{"compound": "MgTaB4", "space_group": "P6/mmm", "method": "r2SCAN", "unit cell volume [Å³]": 56.16, "number of formula units Z": 1}
{"compound": "Ag3RuNb2", "space_group": "#194", "method": "PBEsol", "unit cell volume [Å³]": 201.1, "number of formula units Z": 2, "volume per atom [Å³]": 16.76}
{"compound": "rutile GeO2", "method": "LDA", "unit cell volume [Å³]": 54.46, "number of formula units Z": 2, "volume per atom [Å³]": 9.077}
{"compound": "ZrScP2", "space_group": "#166", "method": "LDA", "unit cell volume (hexagonal axes) [Å³]": 211.3, "number of atoms in the cell": 12}